Simulation summary

RbPt$_{3}$AlO$_{8}$ (space group #8) by r²SCAN => formation energy from the elements -1.33 eV atom⁻¹
Ni$_{2}$PdCu$_{6}$ (space group #187) by r²SCAN => ⟨ε$_{2}$^inter⟩ (800–2500 nm) 35
Ca$_{2}$LaTaO$_{6}$ (space group #7) by r²SCAN => one-dimensional rms displacement of Ca atoms at 0 K 0.048 Å, one-dimensional rms displacement of La atoms at 0 K 0.035 Å, one-dimensional rms displacement of Ta atoms at 0 K 0.028 Å, one-dimensional rms displacement of O atoms at 0 K 0.060 Å
PtRhS$_{4}$ (space group #12) by r2SCAN+rVV10 => Pt 5d PDOS per atom integrated over occupied states 8.2, E$_{F}$-referenced center of mass of the occupied Pt 5d partial DOS -4.22 eV, Rh 4d PDOS per atom integrated over occupied states 7.8, E$_{F}$-referenced center of mass of the occupied Rh 4d partial DOS -2.72 eV, S 3p PDOS per atom integrated over occupied states 4.3, E$_{F}$-referenced center of mass of the occupied S 3p partial DOS -3.63 eV
Zr$_{8}$VSn$_{2}$ (space group #71) by r²SCAN => C$_{11}$ 193 GPa, C$_{12}$ 70.5 GPa, C$_{13}$ 62.5 GPa, C$_{22}$ 134 GPa, C$_{23}$ 69.6 GPa, C$_{33}$ 153 GPa
Pu$_{2}$Pt$_{4}$GaSi$_{3}$ (space group #115) by r²SCAN => Ga 4s PDOS per atom integrated over occupied states 1.1, E$_{F}$-referenced center of mass of the occupied Ga 4s partial DOS -7.16 eV, Ga 4p PDOS per atom integrated over occupied states 2.1, E$_{F}$-referenced center of mass of the occupied Ga 4p partial DOS -3.79 eV, Si 3p PDOS per atom integrated over occupied states 2.7, E$_{F}$-referenced center of mass of the occupied Si 3p partial DOS -4.09 eV
Pb$_{3}$GeBr$_{6}$Cl$_{2}$ (space group #12) by r2SCAN+rVV10 shifted to the HSE06 gap => refractive index at 589 nm for light polarized at 43° to a 2.30, refractive index at 589 nm at 41° to the c axis 2.38, index of refraction along b at a wavelength of 589 nm 2.41
Zr$_{2}$NiPdCu$_{2}$Ga$_{2}$ (space group #115) by r²SCAN => R(450 nm) 45 %, R(550 nm) 42 %, R(633 nm) 46 %, R(650 nm) 47 %